## Cs2AmS3 (C2/m)
r2SCAN+rVV10 results
cell volume: 777.6 Å³
number of formula units Z: 4

## BaIn2SiGe (I4mm)
DFT-PBEsol results
cell volume: 253.3 Å³
number of formula units Z: 2

## Nb5Ge (P2/m)
DFT-r2SCAN results
cell volume: 104.8 Å³
number of formula units Z: 1
volume per atom: 17.47 Å³

## CsInSnBr6 (P312)
r2SCAN+rVV10 results
cell volume (Z = 1): 365.8 Å³
volume per atom: 40.65 Å³